Simulation summary

We ran DFT-PBEsol on Sc4MnCrCo6 (space group C2/m) and found that its conventional cell volume (24 atoms) is 319.6 Å³.